Simulation summary

Crystal & Symmetry & Theory & Mean clamped-ion dielectric constant & Directionally averaged long-wavelength refractive index \\
\hline
tetragonal Cs2Ca2PAs & P4mm, #99 & GAM & 6.071 & 2.464 \\